## AgP3O8 in C2/m
r²SCAN shifted to the HSE06 gap results
refractive index at long wavelengths: 1.67
electronic permittivity: 2.77
refractive index at 589 nm: 1.68
birefringence at long wavelengths: 0.042
birefringence at 589 nm: 0.044
Abbe number: 72

## CaTi2O4 in I41/a, tetragonal
r²SCAN+U shifted to the HSE06 gap results
refractive index at long wavelengths: 2.04
electronic permittivity: 4.18
refractive index at 589 nm: 2.17
birefringence at long wavelengths: 0.024
birefringence at 589 nm: 0.001
onset of direct absorption at 1 per μm: 2.45 eV

## RbLiSiAs2 in C2/m, monoclinic
r²SCAN+rVV10 shifted to the HSE06 gap results
refractive index at long wavelengths: 2.77
electronic permittivity: 7.65
refractive index at 589 nm: 2.96
birefringence at long wavelengths: 0.417
birefringence at 589 nm: 0.375
onset of direct absorption at 1 per μm: 0.89 eV

## Tl2Ag2USe4 in C2/m, monoclinic
r²SCAN+rVV10 shifted to the HSE06 gap results
refractive index at long wavelengths: 2.87
electronic permittivity: 8.24
refractive index at 589 nm: 3.23
birefringence at long wavelengths: 0.112
birefringence at 589 nm: 0.186
onset of direct absorption at 1 per μm: 1.86 eV

## Mg3CrN3 in P63/mmc, hexagonal
r²SCAN shifted to the HSE06 gap results
refractive index at long wavelengths: 2.87
electronic permittivity: 8.26
birefringence at long wavelengths: 1.022
birefringence at 589 nm: 4.264
onset of direct absorption at 1 per μm: 1.64 eV

## Na3Ce2NpTe6 in C2/m
r²SCAN+rVV10 shifted to the HSE06 gap results
refractive index at long wavelengths: 2.50
electronic permittivity: 6.23
refractive index at 589 nm: 2.76
birefringence at long wavelengths: 0.194
birefringence at 589 nm: 0.337
onset of direct absorption at 1 per μm: 2.06 eV

## Na3Pb2NpS6 in C2/m
r²SCAN shifted to the HSE06 gap results
refractive index at long wavelengths: 2.67
electronic permittivity: 7.14
refractive index at 589 nm: 2.84
birefringence at long wavelengths: 0.383
birefringence at 589 nm: 0.390
onset of direct absorption at 1 per μm: 1.35 eV

## RbNpBr6 in C2/m, monoclinic
r²SCAN+rVV10 shifted to the HSE06 gap results
refractive index at long wavelengths: 2.05
electronic permittivity: 4.20
refractive index at 589 nm: 2.39
birefringence at long wavelengths: 0.024
birefringence at 589 nm: 0.111
onset of direct absorption at 1 per μm: 1.98 eV

## ordered K1.5Na0.5PO3F in P-3m1, trigonal
r²SCAN shifted to the HSE06 gap results
refractive index at long wavelengths: 1.50
electronic permittivity: 2.24
refractive index at 589 nm: 1.51
birefringence at long wavelengths: 0.022
birefringence at 589 nm: 0.023
Abbe number: 85

## C10H12BrNO4 in P-1, triclinic
r²SCAN+rVV10 shifted to the HSE06 gap results
refractive index at long wavelengths: 1.72
electronic permittivity: 2.96
refractive index at 589 nm: 1.76
birefringence at long wavelengths: 0.232
birefringence at 589 nm: 0.277
Abbe number: 24

## CoHfF6 in R-3, rhombohedral
r²SCAN+U shifted to the HSE06 gap results
refractive index at long wavelengths: 1.48
electronic permittivity: 2.19
refractive index at 589 nm: 1.49
birefringence at long wavelengths: 0.002
birefringence at 589 nm: 0.002
Abbe number: 75

## Cs2B2S7 in C2/c
r²SCAN+rVV10 shifted to the HSE06 gap results
refractive index at long wavelengths: 2.01
electronic permittivity: 4.06
refractive index at 589 nm: 2.08
birefringence at long wavelengths: 0.272
birefringence at 589 nm: 0.313
Abbe number: 23

## ZnScAlS4 in Imma, orthorhombic
r²SCAN shifted to the HSE06 gap results
refractive index at long wavelengths: 2.47
electronic permittivity: 6.10
refractive index at 589 nm: 2.62
birefringence at long wavelengths: 0.039
birefringence at 589 nm: 0.060
onset of direct absorption at 1 per μm: 2.71 eV

## Ga2TeSeS in Cc, monoclinic
r²SCAN+rVV10 shifted to the HSE06 gap results
refractive index at long wavelengths: 2.63
electronic permittivity: 6.89
refractive index at 589 nm: 2.85
birefringence at long wavelengths: 0.064
birefringence at 589 nm: 0.098
onset of direct absorption at 1 per μm: 2.70 eV

## FeSeO4 in Pnma
r²SCAN+U shifted to the HSE06 gap results
refractive index at long wavelengths: 1.85
electronic permittivity: 3.41
refractive index at 589 nm: 1.88
birefringence at long wavelengths: 0.022
birefringence at 589 nm: 0.022
onset of direct absorption at 1 per μm: 3.66 eV

## Sb6O5F8 in P1, triclinic
r²SCAN+rVV10 shifted to the HSE06 gap results
refractive index at long wavelengths: 1.86
electronic permittivity: 3.46
refractive index at 589 nm: 1.91
birefringence at long wavelengths: 0.086
birefringence at 589 nm: 0.096
Abbe number: 26